GdNi₃O₆ (gadolinium nickel oxide) [P2₁/c, #14] | r2SCAN+U | lead of parallel spins over the best other order: 2 meV per magnetic atom